First-principles data

DFT-r2SCAN predicts that Ni2S in C2/c has a Ni 3d projected DOS at the Fermi level (states/eV per Ni atom) of 0.67 and a S 3p projected DOS at the Fermi level (states/eV per S atom) of 0.36. r2SCAN+U gives T′-Eu2CuO4 an E above hull of 0.0 meV per atom and a ρ of 7.94 g/cm3. r2SCAN+rVV10 predicts that Pmc21 AlGaN2(010) [wurtzite (10-10)] on I-42d SiO2(001) has a shortest interfacial contact distance of 1.79 Å. DFT-r2SCAN predicts that Cs2LiFeH6 in P-3m1 has an E_form of -0.28 eV per atom. DFT-r2SCAN gives Ti5Ta2Nb2 in P-1 a DOS at the Fermi level (SOC included) of 1.25 per eV per atom and a cohesive energy with SOC of 5.61 eV per atom. DFT-r2SCAN gives Ho5Si3B in P63/mcm an average Bader charge of Ho of 1.47 e, an average Bader charge of Si of -1.90 e and an average Bader charge of B of -1.66 e. DFT-r2SCAN predicts that calcium magnesium diphosphate in P-1 has an EFG V_zz (Ca) of 3.56 ×10²¹ V/m², a quadrupole asymmetry parameter for calcium of 0.22, a Ca NQCC (absolute value) of 3.51 MHz, a highest zero-field quadrupole resonance frequency of the Ca nuclei of 0.748 MHz, an EFG V_zz (Mg) of -0.48 ×10²¹ V/m² and a quadrupole asymmetry parameter for magnesium of 0.49. DFT-r2SCAN gives Zn2(BO3)Br in R-3c an in-plane (ab) hole effective mass of 8.7 mₑ and a m_h* along c of 6.2 mₑ.